With DFT (r2SCAN), we obtain for Y3PdGe3 (space group C2/m) a permittivity at 633 nm (ε1) of 6.6 and a permittivity at 633 nm (ε2) of 14. Calculations on AlPdRuSc (space group Pmmm, orthorhombic) with DFT (r2SCAN) yield a permittivity at 633 nm (ε1) of 3.4 and a permittivity at 633 nm (ε2) of 21. Calculations on In₃Lu₅ (space group P6₃/mcm, hexagonal) with DFT (r2SCAN) yield a permittivity at 633 nm (ε1) of -2.7 and a permittivity at 633 nm (ε2) of 19. Calculations on Al₄AuRu₃ (space group Pmmm, orthorhombic) with DFT (r2SCAN) yield a permittivity at 633 nm (ε1) of 7.8 and a permittivity at 633 nm (ε2) of 15.